- NiTcBr6 (space group P-31m): r2SCAN+U+rVV10 hull distance 19 meV/atom, crystallographic density Dx 4.74 g/cm3
- GaAl3N3P (space group Amm2): PET-OMat-S (machine-learned potential) E_f -0.8 eV atom⁻¹
- HfZrMoZn (space group P4mm): SevenNet-0 (machine-learned potential) C44 24.30 GPa, Hill-averaged Poisson ratio 0.417, longitudinal wave velocity of the polycrystalline aggregate 3.934 km s⁻¹, transverse wave speed cT in a polycrystalline solid 1.484 km s⁻¹, θD from the mean sound velocity 187.9 K
- Hf3N2 (space group R-3c): r²SCAN plasma frequency 3.02 eV, rms band velocity at the Fermi level 3.99 ×10⁵ m/s, resistivity–mean free path product (ρλ) 23.0 ×10⁻¹⁶ Ω m², minimum plasma frequency 2.70 eV, maximum plasma frequency 3.58 eV, resistivity scaling figure of merit ρλ for the best axis 16.6 ×10⁻¹⁶ Ω m²